DFT results

r2SCAN run on STe3Ti3 (space group P21/m) finished: S 3p electron count per atom (filled states) = 4.6, band center ε_3p − E_F of occupied S states = -6.16 eV
r2SCAN+rVV10 run on CsSbBr6 (space group C2/m) finished: Cs 5p electron count per atom (filled states) = 6.0, DOS-weighted average of E − E_VBM over occupied Cs 5p states = -6.70 eV, Sb 5s electron count per atom (filled states) = 1.4, DOS-weighted average of E − E_VBM over occupied Sb 5s states = -9.86 eV, Sb 5p electron count per atom (filled states) = 2.4, Br 4p electron count per atom (filled states) = 5.3
r2SCAN run on Ir2Sc7Te2 (space group Imm2) finished: Te 5p electron count per atom (filled states) = 4.6, band center ε_5p − E_F of occupied Te states = -4.22 eV
r2SCAN+rVV10 run on C5H13N3O5 (space group P21) finished: C 2p electron count per atom (filled states) = 2.7, DOS-weighted average of E − E_VBM over occupied C 2p states = -4.69 eV, H 1s electron count per atom (filled states) = 0.6, DOS-weighted average of E − E_VBM over occupied H 1s states = -5.62 eV, O 2p electron count per atom (filled states) = 4.6, DOS-weighted average of E − E_VBM over occupied O 2p states = -2.76 eV
r2SCAN+rVV10 run on HfTeS4 (space group P2/m) finished: Hf 5d electron count per atom (filled states) = 2.6, Te 5s electron count per atom (filled states) = 2.0, DOS-weighted average of E − E_VBM over occupied Te 5s states = -11.39 eV, Te 5p electron count per atom (filled states) = 2.9, S 3p electron count per atom (filled states) = 4.6, DOS-weighted average of E − E_VBM over occupied S 3p states = -2.83 eV
r2SCAN run on Al5ScY4 (space group P4/mmm) finished: Y 4d electron count per atom (filled states) = 2.2, band center ε_4d − E_F of occupied Y states = -2.15 eV, Sc 3d electron count per atom (filled states) = 1.9, band center ε_3d − E_F of occupied Sc states = -1.91 eV, Al 3p electron count per atom (filled states) = 2.2, band center ε_3p − E_F of occupied Al states = -2.38 eV
r2SCAN run on NaLa(SO4)2·H2O (space group P3121) finished: La 5d electron count per atom (filled states) = 1.1, DOS-weighted average of E − E_VBM over occupied La 5d states = -3.64 eV, La 4f electron count per atom (filled states) = 0.2, DOS-weighted average of E − E_VBM over occupied La 4f states = -2.22 eV, H 1s electron count per atom (filled states) = 0.3, DOS-weighted average of E − E_VBM over occupied H 1s states = -6.41 eV
r2SCAN+U run on CsMo2O8V (space group P-3m1) finished: Cs 5p electron count per atom (filled states) = 6.0, DOS-weighted average of E − E_VBM over occupied Cs 5p states = -7.48 eV, V 3d electron count per atom (filled states) = 3.0, DOS-weighted average of E − E_VBM over occupied V 3d states = -2.45 eV, Mo 4d electron count per atom (filled states) = 3.4, DOS-weighted average of E − E_VBM over occupied Mo 4d states = -5.43 eV
r2SCAN+rVV10 run on C8H16N2O2S2 (space group P21/c) finished: N 2p electron count per atom (filled states) = 3.4, DOS-weighted average of E − E_VBM over occupied N 2p states = -6.04 eV, S 3p electron count per atom (filled states) = 4.4, DOS-weighted average of E − E_VBM over occupied S 3p states = -1.44 eV
r2SCAN run on AuLaPdY (space group F-43m) finished: La 5d electron count per atom (filled states) = 2.4, band center ε_5d − E_F of occupied La states = -2.41 eV, La 4f electron count per atom (filled states) = 0.2, band center ε_4f − E_F of occupied La states = -2.36 eV, Y 4d electron count per atom (filled states) = 1.8, band center ε_4d − E_F of occupied Y states = -2.40 eV
r2SCAN run on BiCSc3 (space group Cmmm) finished: Bi 6p electron count per atom (filled states) = 3.9, band center ε_6p − E_F of occupied Bi states = -3.48 eV
r2SCAN+rVV10 run on Bi2K2Pd (space group Cmcm) finished: K 3p electron count per atom (filled states) = 6.0, DOS-weighted average of E − E_VBM over occupied K 3p states = -14.70 eV, Pd 4d electron count per atom (filled states) = 9.4, DOS-weighted average of E − E_VBM over occupied Pd 4d states = -2.15 eV, Bi 6s electron count per atom (filled states) = 1.8, DOS-weighted average of E − E_VBM over occupied Bi 6s states = -10.32 eV